Calculated properties

Crystal & Space group & Functional & Remark & Result \\
\hline
Li2NbAsO6 & R3, No. 146 & DFT (LDA) & - & volume of the unit cell (hexagonal axes) 297.3 Å³; number of atoms in the cell 30; volume per atom 9.911 Å³ \\
Y3ScP4 & Pm-3m, No. 221 & DFT-r2SCAN & - & unit cell volume (8 atoms) 175.9 Å³ \\
Sc4NiTe & Pnma, No. 62 & DFT-r2SCAN & - & cell volume 505.7 Å³; number of atoms in the cell 24 \\
In4Ga2P3Sb3 & C2, No. 5 & DFT (LDA) & - & unit cell volume (Z = 2) 646.6 Å³ \\
NaTl2TaO4 & Cm, No. 8 & DFT-HSE06 & - & volume of the conventional unit cell 314.3 Å³; number of atoms in the cell 16; volume per atom 19.64 Å³ \\
MoOSe & P213, No. 198 & DFT-r2SCAN & - & unit-cell volume (12 atoms) 176.9 Å³; volume per atom 14.74 Å³ \\
Rb2MoCl4Br2 & I4/mmm, No. 139 & PET-OMat-S (machine-learned potential) & - & volume of the conventional unit cell (Z = 2) 575.0 Å³ \\
SnZnSe2 & Cm & DFT-r2SCAN & - & unit cell volume 450.5 Å³; number of formula units Z 4 \\
Al2AsSb & P-4m2, No. 115 & DFT-PBE & - & conventional cell volume 107.1 Å³; number of atoms in the cell 4 \\
Y2Sc3In2N7 & R3m, No. 160 & MACE-MPA-0 (machine-learned potential) & - & conventional cell volume (hexagonal axes) 539.1 Å³; number of atoms in the cell 42 \\
TaRu3Al2 & Cmmm, No. 65 & HSEsol & - & volume of the unit cell (12 atoms) 164.9 Å³; volume per atom 13.74 Å³ \\
Mg2HfSiAs4 & I-4, No. 82 & DFT-PBEsol & - & cell volume 405.8 Å³; number of formula units Z 2; volume per atom 25.36 Å³ \\
BaFeO(BO3) & P-6, No. 174 & DFT-r2SCAN & - & unit cell volume 92.05 Å³; number of formula units Z 1 \\
Mo6Ag & Fmmm & PET-OMat-S (machine-learned potential) & - & volume of the conventional unit cell 449.3 Å³; number of formula units Z 4 \\
CsCl-type TlCl & - & MS2 & - & unit-cell volume 55.38 Å³; number of formula units Z 1 \\
Sc2O2Te & P-3m1, No. 164 & AM05 & - & unit cell volume (5 atoms) 77.76 Å³ \\
Ga2Al6N4Sb3As & Cm, No. 8 & PET-OMat-S (machine-learned potential) & - & unit cell volume 595.6 Å³; number of formula units Z 2 \\
KTP-type TlTiO(PO4) & - & r2SCAN0 & - & volume of the conventional unit cell (Z = 8) 874.9 Å³; volume per atom 13.67 Å³ \\
CuNiSe2 & P-1, No. 2 & DFT-r2SCAN & - & unit-cell volume 143.8 Å³; number of atoms in the cell 8 \\
La2YMn2O7 & Cmcm, No. 63 & PBE+U & - & volume of the conventional unit cell (Z = 4) 661.0 Å³ \\
CsScSe2 & R-3m, No. 166 & DFT-r2SCAN & - & conventional cell volume (hexagonal axes, Z = 3) 352.7 Å³; volume per atom 29.39 Å³ \\
BaHfWO6 & Pc & DFT-r2SCAN & - & conventional cell volume (72 atoms) 1137 Å³ \\
CoO & P63mc, No. 186 & DFT-PBEsol & not the ground state & cell volume 36.87 Å³; number of formula units Z 2 \\
InGaSc2N4 & P-42m & SevenNet-l3i5+D3(BJ) (machine-learned potential) & - & unit cell volume 110.8 Å³; number of formula units Z 1; volume per atom 13.85 Å³ \\